When tetragonal BaFeO4Rb2 in I-4 is calculated with r2SCAN with spin–orbit coupling, the magnetocrystalline anisotropy energy per unit volume is 0.85 MJ/m³ and the magnetic anisotropy energy (MAE) is 0.84 meV per magnetic atom.

When tetragonal F6Mn2V in P42/mnm is calculated with r2SCAN with spin–orbit coupling, the magnetocrystalline anisotropy energy per unit volume is 0.28 MJ/m³ and the magnetic anisotropy energy (MAE) is 0.067 meV per magnetic atom.

When La2MnAu3Ge4 in P-4m2 is calculated with r2SCAN with spin–orbit coupling, the magnetocrystalline anisotropy energy per unit volume is -0.80 MJ/m³, the magnetic anisotropy energy (MAE) is -1.0 meV per magnetic atom and the magnetization due to electron spin is 0.24 T.

When tetragonal CrF6Hf in I4/mmm is calculated with r2SCAN with spin–orbit coupling, the magnetocrystalline anisotropy energy per unit volume is 0.71 MJ/m³ and the magnetic anisotropy energy (MAE) is 0.62 meV per magnetic atom.

When monoclinic Ir3Ni4Zn in C2/m is calculated with r2SCAN with spin–orbit coupling, the magnetocrystalline anisotropy energy per unit volume is 5.96 MJ/m³, the magnetic anisotropy energy (MAE) is 0.92 meV per magnetic atom, the μ₀H_a is 37 T, the dimensionless magnetic hardness (κ) is 6.79, the theoretical (BH)_max is 32 kJ/m³ and the magnetization due to electron spin is 0.40 T.

We ran r2SCAN with spin–orbit coupling on ZrFe2Pd8 in C2/m and found that its magnetocrystalline anisotropy energy per unit volume is 0.23 MJ/m³, its magnetic anisotropy energy (MAE) is 0.12 meV per magnetic atom, its μ₀H_a is 1.1 T, its dimensionless magnetic hardness (κ) is 1.01, its theoretical (BH)_max is 56 kJ/m³ and its magnetization due to electron spin is 0.53 T.

We ran r2SCAN with spin–orbit coupling on tetragonal Al4CoRu3 in I4/mmm and found that its magnetocrystalline anisotropy energy per unit volume is 0.052 MJ/m³ and its magnetic anisotropy energy (MAE) is 0.034 meV per magnetic atom.

We ran r2SCAN with spin–orbit coupling on Fe2Rh3 in I4/mmm and found that its magnetocrystalline anisotropy energy per unit volume is -0.60 MJ/m³, its magnetic anisotropy energy (MAE) is -0.13 meV per magnetic atom and its magnetization due to electron spin is 1.70 T.